Calculated properties

- C12H8S4 (P-1): r2SCAN+rVV10 energy above the convex hull 177 meV per atom, atomisation energy per atom 5.08 eV atom⁻¹, crystal density 1.68 g/cc
- K4V2O5Se2 (C2/m, monoclinic): r2SCAN effective mass of electrons normal to the (100) plane 1.4 m₀, m_e*[010] 2.4 m₀, c-axis electron effective mass 5.1 m₀
- Li2SiSeS2 (Cc, monoclinic): HSE06 atomic volume 20.7 Å³ per atom
- CsSeCN (Pnma, orthorhombic): r2SCAN+rVV10 elastic stiffness C11 23.5 GPa, elastic stiffness C12 7.8 GPa, elastic stiffness C13 16.8 GPa, elastic stiffness C22 29.3 GPa, elastic stiffness C23 6.7 GPa, elastic stiffness C33 32.3 GPa
- Ho2SiO4Se (Pbcm, orthorhombic): r2SCAN effective mass of holes in the b direction 0.32 m₀, m_h* (∥ c) 19 m₀, hole effective mass along the a axis 19 m₀
- Ag2ZnSnTe4 (I-42m): r2SCAN+rVV10 1D u_rms(Ag) at 0 K 0.054 Å, 1D u_rms(Zn) at 0 K 0.053 Å, 1D u_rms(Sn) at 0 K 0.041 Å, 1D u_rms(Te) at 0 K 0.043 Å
- Cs3KMn2Br8 (cesium potassium manganese bromide) (P-3m1, trigonal): r2SCAN+U+rVV10 electron effective mass in the ab plane 0.50 m₀, c-axis electron effective mass 0.52 m₀
- CdSn3Se4 (cadmium tin selenide) (R-3m, rhombohedral), R3m order with 25% unlike pairs: MACE-MPA-0 (machine-learned potential) Debye temperature from elastic constants 186.0 K
- Sc3NiCu2 intermetallic (Cmmm, orthorhombic), neutral Sc(Cu) center, 24-atom cell, from the pure elements: PBEsol defect formation energy 1.64 eV
- rhombohedral Bi (R-3m): LDA, Reuss's bound, as under hydrostatic pressure bulk modulus K 42 GPa; vs observed: bulk modulus = 31.6 GPa
- amorphous Fe62Ti12B26 (at.%): r2SCAN (remark: a learned potential made the glass) vibrational specific heat (harmonic, T = 500 K) 0.538 J/g·K, vibrational specific heat (harmonic, T = 600 K) 0.550 J/g·K
- amorphous P0.9Pr0.1O2.4/GaN stack: r2SCAN with hybrid band edges (remark: a learned potential made the glass; 4f levels left out) valence band offset (barrier for holes) 1.154 eV
- ZnSnTeO6 (P-31c): r2SCAN modulus of elasticity in shear 96.6 GPa, Young's modulus 248 GPa, Poisson ratio 0.28, crystal density 6.74 g/cc, bulk modulus 191 GPa, A^U 0.26
- Na2ReCl6 (sodium rhenium chloride) (R-3, rhombohedral): r2SCAN+rVV10 distance between the nearest rhenium and chlorine atoms 2.37 Å, distance between the nearest sodium and chlorine atoms 2.76 Å
- CdGaBO4 (I-4), (121) surface: r2SCAN (remark: may be polar) surface energy σ 1.22 J m-2
- CaTiSb2 (calcium titanium antimonide) (R-3m, rhombohedral): PBEsol DOS within ~0.4 eV of E_F 0.485 states/eV per atom